Calculated properties

We ran r²SCAN on tetragonal FePaAsN [P4/nmm] and found that its unit-cell volume is 126.8 Å³ and its number of atoms in the cell is 8.

When monoclinic InRuI6 [C2] is calculated with rev-vdW-DF2, the cell volume is 570.9 Å³, the number of formula units Z is 2 and the volume per atom is 35.68 Å³.

When rhombohedral Bi2Pb4S7 [R-3m] is calculated with r²SCAN+rVV10, the volume of the conventional unit cell (hexagonal axes) is 1019 Å³, the number of atoms in the cell is 39 and the volume per atom is 26.13 Å³.

When rhombohedral Mg2P2Se6 [R-3] is calculated with HSE06+D3, the conventional cell volume (hexagonal axes, Z = 3) is 672.9 Å³.

When rhombohedral ordered Zn3P0.5As1.5 [R-3m] is calculated with LDA, the volume of the conventional unit cell (hexagonal axes) is 558.6 Å³ and the number of atoms in the cell is 30.

We ran MS1 on ZrGe2 [P6222] and found that its volume of the unit cell (9 atoms) is 160.9 Å³.

We ran GFN1-xTB (tight binding) on CSn7 [P-43m] and found that its cell volume V is 224.5 Å³ and its number of formula units Z is 1.

When monoclinic CoPSe [P2_1/c] is calculated with GGA-PBEsol, the conventional cell volume is 173.4 Å³, the number of atoms in the cell is 12 and the volume per atom is 14.45 Å³.

We ran r²SCAN on tetragonal ordered AlAs0.8Sb0.2 [I-4m2] and found that its cell volume (20 atoms) is 482.2 Å³.

We ran HSE06 on monoclinic Lu2Na2S3O [C2] (remark: doubtful: the cell's symmetry or starting geometry may have kept it from a lower structure) and found that its unit cell volume is 312.0 Å³ and its number of atoms in the cell is 16.

When Y5Cu4Al [P4/mmm] is calculated with r²SCAN, the cell volume V is 213.4 Å³ and the number of atoms in the cell is 10.

When baddeleyite-type HfO2 is calculated with SevenNet-l3i5 (machine-learned potential), the cell volume is 140.3 Å³ and the number of formula units Z is 4.

When orthorhombic Cr2W3Ta3 [Immm] is calculated with MACE-MPA-0 (machine-learned potential), the cell volume is 252.8 Å³, the number of atoms in the cell is 16 and the volume per atom is 15.80 Å³.

When monoclinic CuAg2S2 [P2_1/c] is calculated with PET-OMAD-S (machine-learned potential), the volume of the unit cell (10 atoms) is 173.0 Å³.

When hexagonal GaCaGe [P6_3/mmc] is calculated with r²SCAN, the unit cell volume (Z = 4) is 266.4 Å³ and the volume per atom is 22.20 Å³.

We ran GGA-PBEsol on orthorhombic Sn4AgAu [Imma] and found that its unit-cell volume (Z = 8) is 1189 Å³.

We ran r²SCAN on triclinic NaKB2S4 [P-1] and found that its volume of the conventional unit cell is 332.6 Å³, its number of formula units Z is 2 and its volume per atom is 20.79 Å³.

We ran HSE06 on monoclinic Be3Cd3SSe5 [Cm] and found that its unit-cell volume is 528.0 Å³, its number of atoms in the cell is 24 and its volume per atom is 22.00 Å³.

When tetragonal CdSrO2 [P4/mmm] is calculated with SevenNet-l3i5 (machine-learned potential), the volume of the conventional unit cell is 64.94 Å³ and the number of atoms in the cell is 4.

We ran GGA-PBE on CrB-type ZrCu and found that its unit cell volume (Z = 4) is 141.6 Å³.

When tetragonal Nb4Ta3Zr [P4/mmm] is calculated with r²SCAN, the cell volume V (Z = 1) is 148.4 Å³.

We ran r²SCAN+rVV10 on tetragonal TaTlK2Te4 [I-42m] and found that its unit cell volume (16 atoms) is 590.2 Å³.

We ran r²SCAN on TaNbSi2Sb2 [P4mm] and found that its unit cell volume (6 atoms) is 109.4 Å³.

We ran GGA-PBEsol on wurtzite Si0.5Ge0.5 and found that its cell volume V is 84.73 Å³ and its number of atoms in the cell is 4.